First-principles data

With DFT (r2SCAN), we obtain for PuNi3-type ThFe3 (space group R-3m) a cell volume V (hexagonal axes) of 589.3 Å³ and a number of formula units Z of 9.